DFT results

According to r²SCAN, Sr$_{2}$FeCoN$_{4}$ in Cmc2$_{1}$, #36 has a mean distance from Co to its 4 nearest neighbours of 1.813 Å.